{"formula": "RhAg4", "sg": "I4/m", "xc": "PET-OMat-S (machine-learned potential)", "lowest optical phonon at the zone centre (negative if imaginary) [cm⁻¹]": 101.8}
{"formula": "Sr2IrAgC", "sg": "P4/mmm", "xc": "r2SCAN", "volume [Å³/atom]": 23.4}
{"formula": "cubic Na2PdSn", "sg": "F-43m", "xc": "r2SCAN", "magnetic moment [μB/atom]": 0.00}
{"formula": "triclinic C15H17F2NO", "sg": "P-1", "xc": "r²SCAN+rVV10", "nearest neighbours (C–H) [Å]": 1.08, "nearest neighbours (C–F) [Å]": 1.36, "nearest neighbours (C–C) [Å]": 1.39, "nearest neighbours (C–N) [Å]": 1.45, "nearest neighbours (C–O) [Å]": 1.45}
{"formula": "monoclinic FePS", "sg": "P2_1/c", "case": "H at an interstitial site", "xc": "r²SCAN with HSE06 band edges", "transition level above valence band (+1/0) [eV]": 1.09, "transition level below conduction band (+1/0) [eV]": 0.10}
{"formula": "face-centered cubic Pd(100)/cubic TiPtGe(100) interface", "xc": "r²SCAN+rVV10", "shortest distance across [Å]": 2.50, "interface dipole [eV]": 0.73}
{"formula": "trigonal CsRb2At3", "sg": "P-3m1", "xc": "r²SCAN shifted to the HSE06 gap with spin–orbit coupling", "refractive index at long wavelengths": 1.81, "electronic permittivity": 3.27, "refractive index at 589 nm": 1.88, "birefringence at long wavelengths": 0.002, "birefringence at 589 nm": 0.003, "Abbe number": 14}
{"formula": "tetragonal Sr2PtGa3Al4", "sg": "P-4m2", "xc": "r2SCAN", "absorption of a small sphere in water (400 to 700 nm) [μm²/μm³]": 12, "absorption of a small sphere in water (700 to 1350 nm) [μm²/μm³]": 6.7}
{"formula": "rhombohedral La3YO6", "sg": "R-3", "case": "La-on-Y antisite defect, 3b position, fractional coordinates 0, 0, 0.5, optimal growth conditions for forming the defect", "xc": "r²SCAN with HSE06 band edges", "formation energy with Fermi level at valence band top (charge 0) [eV]": 0.10, "formation energy with Fermi level at valence band top (charge -1) [eV]": 5.04, "formation energy with Fermi level at valence band top (charge -2) [eV]": 10.38}
{"formula": "CaZr2F10", "sg": "C2/c", "case": "F vacancy, site 4e at 0 0.32 0.25", "xc": "r²SCAN with HSE06 band edges", "transition level above valence band (+1/0) [eV]": 6.75, "transition level below conduction band (+1/0) [eV]": 1.44, "transition level above valence band (0/-1) [eV]": 7.94, "transition level below conduction band (0/-1) [eV]": 0.25}
{"formula": "tetragonal Rb3NaF4", "sg": "I4/mmm", "xc": "r2SCAN", "mean Bader basin volume (Rb) [Å³]": 25.5, "mean Bader basin volume (Na) [Å³]": 10.0, "mean Bader basin volume (F) [Å³]": 18.8}
{"formula": "AuAsO2", "sg": "C2", "case": "at 300 K", "xc": "r²SCAN+rVV10", "frequency below which heat is carried in 100 nm grains (50%) [cm-1]": 45, "frequency below which heat is carried in 100 nm grains (90%) [cm-1]": 182}
{"formula": "cubic FeS2(100)/tetragonal Si3Ge(110) [diamond structure (100)] interface", "xc": "r²SCAN+rVV10", "shortest distance across [Å]": 2.13, "interface dipole [eV]": 0.34}
{"formula": "cubic ZrN(100)/cubic CaTe(100) interface", "xc": "r²SCAN+rVV10", "shortest distance across [Å]": 3.21, "interface dipole [eV]": -0.596}
{"formula": "orthorhombic TaSi2", "sg": "Cmcm", "case": "lattice parameters set to HfSi2 values", "xc": "PET-OMAD-S (machine-learned potential)", "lowest optical phonon at the zone centre (negative if imaginary) [cm⁻¹]": 43.62}
{"formula": "Ga3AlN3As", "sg": "Pm", "xc": "r2SCAN", "mean distance from Ga to its 2 nearest neighbours [Å]": 1.999}